Task: estimate the diffusion Monte Carlo on cohesion (with LDA's fixed nodes, against r²SCAN+rVV10) result for orthorhombic BaSi2.
Answer: correction by diffusion Monte Carlo to the cohesive energy -0.26 eV per atom